MgYSiGe2 (space group P3m1) by MS-B86bl → cell volume V (5 atoms) 108.3 Å³, volume per atom 21.67 Å³
SnHg4Se5 (space group I-4) by DFT-LDA → volume of the unit cell (20 atoms) 590.3 Å³